First-principles data

When CrF5 (Pbcm) is calculated with r2SCAN+U+rVV10, the elastic constant (C44) is 15.1 GPa, the elastic constant (C55) is 13.8 GPa and the elastic constant (C66) is 12.7 GPa. We ran r²SCAN on orthorhombic Y$_4$AsP$_3$ (#65) and found that its elastic constant (C44) is 50.1 GPa, its elastic constant (C55) is 86.3 GPa and its elastic constant (C66) is 50.1 GPa. We ran r2SCAN+rVV10 on Y4Sb2TeSe (P2/m) and found that its elastic constant (C44) is 59.6 GPa, its elastic constant (C55) is 60.0 GPa, its elastic constant (C66) is 43.3 GPa, its elastic constant (C15) is -24.5 GPa, its elastic constant (C25) is 22.7 GPa and its elastic constant (C35) is -0.1 GPa. When NiSb2O6 (P42/mnm) is calculated with r2SCAN+U, the elastic constant (C11) is 260 GPa, the elastic constant (C12) is 169 GPa, the elastic constant (C13) is 138 GPa, the elastic constant (C33) is 432 GPa, the elastic constant (C44) is 102 GPa and the elastic constant (C66) is 199 GPa. When tetragonal Ca$_2$IrZn$_7$ (#115) is calculated with r²SCAN, the elastic constant (C11) is 86.0 GPa, the elastic constant (C12) is 67.1 GPa, the elastic constant (C13) is 63.4 GPa, the elastic constant (C33) is 120 GPa, the elastic constant (C44) is 36.9 GPa and the elastic constant (C66) is 32.3 GPa. When monoclinic Y$_2$CoPdO$_6$ (#14) is calculated with r2SCAN+U, the elastic constant (C44) is 94.6 GPa, the elastic constant (C55) is 58.9 GPa, the elastic constant (C66) is 70.7 GPa, the elastic constant (C15) is 6.2 GPa, the elastic constant (C25) is 2.9 GPa and the elastic constant (C35) is -8.1 GPa. When tetragonal KMgAs (#129) is calculated with r2SCAN+rVV10, the elastic constant (C11) is 75.7 GPa, the elastic constant (C12) is 8.8 GPa, the elastic constant (C13) is 18.3 GPa, the elastic constant (C33) is 49.5 GPa, the elastic constant (C44) is 13.7 GPa and the elastic constant (C66) is 30.6 GPa. When rhombohedral Ti$_2$Ru$_3$As$_2$ (#160) is calculated with r²SCAN, the elastic constant (C11) is 342 GPa, the elastic constant (C12) is 147 GPa, the elastic constant (C13) is 147 GPa, the elastic constant (C33) is 313 GPa, the elastic constant (C44) is 77.8 GPa and the elastic constant (C14) is -1.8 GPa. When tetragonal Pd$_4$Au$_3$Ga (#139) is calculated with r²SCAN, the elastic constant (C11) is 213 GPa, the elastic constant (C12) is 122 GPa, the elastic constant (C13) is 161 GPa, the elastic constant (C33) is 194 GPa, the elastic constant (C44) is 74.0 GPa and the elastic constant (C66) is 32.9 GPa. When tetragonal Ir$_3$Ga$_2$Al (#123) is calculated with r²SCAN, the elastic constant (C11) is 347 GPa, the elastic constant (C12) is 199 GPa, the elastic constant (C13) is 202 GPa, the elastic constant (C33) is 335 GPa, the elastic constant (C44) is 90.1 GPa and the elastic constant (C66) is 98.8 GPa. We ran r2SCAN+U on Ni5SnO4(BO3)2 (Pnma) and found that its elastic constant (C11) is 321 GPa, its elastic constant (C12) is 114 GPa, its elastic constant (C13) is 133 GPa, its elastic constant (C22) is 265 GPa, its elastic constant (C23) is 104 GPa and its elastic constant (C33) is 363 GPa. When orthorhombic MoNiIr$_2$ (#59) is calculated with r²SCAN, the elastic constant (C44) is 132 GPa, the elastic constant (C55) is 117 GPa and the elastic constant (C66) is 117 GPa. We ran r2SCAN+rVV10 on triclinic C$_{14}$H$_{14}$N$_2$S$_3$ (#2) and found that its elastic constant (C11) is 18.3 GPa, its elastic constant (C12) is 12.6 GPa, its elastic constant (C13) is 6.6 GPa, its elastic constant (C22) is 24.7 GPa, its elastic constant (C23) is 7.2 GPa and its elastic constant (C33) is 18.9 GPa. When monoclinic IrBiP (#14) is calculated with r²SCAN, the elastic constant (C11) is 248 GPa, the elastic constant (C12) is 80.6 GPa, the elastic constant (C13) is 77.6 GPa, the elastic constant (C22) is 315 GPa, the elastic constant (C23) is 73.0 GPa and the elastic constant (C33) is 267 GPa. We ran r²SCAN on monoclinic Ba$_3$Sr$_3$Ca$_8$ (#12) and found that its elastic constant (C44) is 11.9 GPa, its elastic constant (C55) is 12.4 GPa, its elastic constant (C66) is 13.5 GPa, its elastic constant (C15) is -3.9 GPa, its elastic constant (C25) is 0.3 GPa and its elastic constant (C35) is 4.8 GPa. When Ba8MgAu2 (C2/m) is calculated with r²SCAN (remark: elastically unstable), the elastic constant (C11) is 21.4 GPa, the elastic constant (C12) is 11.0 GPa, the elastic constant (C13) is 11.0 GPa, the elastic constant (C22) is 27.0 GPa, the elastic constant (C23) is 10.6 GPa and the elastic constant (C33) is 21.7 GPa. We ran r²SCAN on hexagonal V$_4$C$_3$As (#194) and found that its elastic constant (C11) is 457 GPa, its elastic constant (C12) is 151 GPa, its elastic constant (C13) is 166 GPa, its elastic constant (C33) is 433 GPa and its elastic constant (C44) is 187 GPa. We ran r²SCAN on LaFeSi (P4/nmm) and found that its elastic constant (C11) is 127 GPa, its elastic constant (C12) is 30.7 GPa, its elastic constant (C13) is 46.4 GPa, its elastic constant (C33) is 75.1 GPa, its elastic constant (C44) is 21.3 GPa and its elastic constant (C66) is 59.9 GPa. We ran r²SCAN on rhombohedral SrGe$_7$P$_{12}$ (#148) and found that its elastic constant (C15) is -7.3 GPa. When monoclinic Ba$_3$Rh$_2$Bi$_4$ (#12) is calculated with r2SCAN+rVV10, the elastic constant (C46) is 5.8 GPa. We ran r²SCAN on SnTa3S6 (P63/mcm) and found that its elastic constant (C11) is 182 GPa, its elastic constant (C12) is 48.3 GPa, its elastic constant (C13) is 22.9 GPa, its elastic constant (C33) is 105 GPa and its elastic constant (C44) is 29.9 GPa. When orthorhombic Mn$_3$Pd$_4$Cu (#69) is calculated with r²SCAN, the elastic constant (C44) is 97.9 GPa, the elastic constant (C55) is 55.1 GPa and the elastic constant (C66) is 99.3 GPa. When HfVFe (Imma) is calculated with r²SCAN, the elastic constant (C44) is 76.5 GPa, the elastic constant (C55) is 88.1 GPa and the elastic constant (C66) is 71.5 GPa. When orthorhombic Ba$_4$Rh (#65) is calculated with r2SCAN+rVV10, the elastic constant (C44) is 10.0 GPa, the elastic constant (C55) is 4.3 GPa and the elastic constant (C66) is 8.5 GPa.